First-principles data

HfMo2Nb in Pm was studied in PBEsol, where its lowest Γ-point phonon frequency excluding acoustic modes (imaginary reported as negative) equals 124.0 cm^-1, its λ equals 0.640 and its electron mean free path λ (300 K) equals 4.935 nm.

vanadium dioxide(M1) (spin-restricted) was studied in r2SCAN, where its ρ equals 4.74 g cm⁻³ and its atomization energy per atom equals 6.02 eV/atom. Experiment gives VO2 (P21/c) a density of 4.65 g/cm³. Experiment gives VO2 (monoclinic, P21/c) a cohesive energy of 5.9241 eV per atom (0 K).

Within r2SCAN, the (010) gamma-YDS surface in P2_1/c (outermost layer O, subsurface O and Y) is found to have a height of occupied surface states above the valence-band maximum (VBM) of 0.52 eV, an empty surface state depth below EC of 0.29 eV and a direction-averaged surface stress (tensile positive) of 1.5 N/m.

Within r²SCAN+rVV10, ErW(CN)8·4H2O in P4/nmm is found to have an electron density-of-states effective mass of 15 m₀, an effective density of states for electrons at T = 300 K of 1.4e+21 per cm³, an energy separation to the next conduction band of the same spin of 0.00 eV, an effective mass of a hole (m*h) of 18 m₀, a mh* (DOS) of 14 m₀ and a valence band effective density of states Nv at 300 K of 1.3e+21 per cm³.

Li7Sn2 in Cmmm was studied in r2SCAN, where its optical dielectric constant (real part, 633 nm) equals 6.3 and its imaginary part of the dielectric function at 633 nm equals 21.

Within r2SCAN, H8IrO8Sr2 in P2_1/c is found to have a total magnetic moment per atom of 0.05 μB/atom.

La7Rh5 in C2/m was studied in r2SCAN, where its V/N equals 27.7 Å3/atom.

Within r²SCAN+rVV10, Fm-3m CoSi2(111) on Immm Na2PtO2(010) is found to have a d_min (film–substrate) of 1.77 Å and an interfacial dipole energy of 2.56 eV.